crystal	symmetry	theory	net moment per formula unit [μB]
monoclinic As2CaCu2Mg	#11	r²SCAN	0.00
orthorhombic La2Sn2Te	#38	r²SCAN	0.00